chalcostibite copper antimony disulfide (Pnma), (100) in-plane biaxial strain of -2.4% | r2SCAN | d_max from S to its first coordination shell: 2.454 Å | lattice strain Δd/d0 of the (100) planes: 1.196 %
GeBi₂S₂Te₂ (Pmm2), at p = 0.5 GPa | r2SCAN | d_max from S to its first coordination shell: 3.079 Å | relative volume change: -1.925 %
LaAuSO₂ (P2₁), (001) in-plane biaxial strain of -1.2% | HSE06 | d_max from S to its first coordination shell: 2.313 Å | lattice strain Δd/d0 of the (001) planes: 0.813 %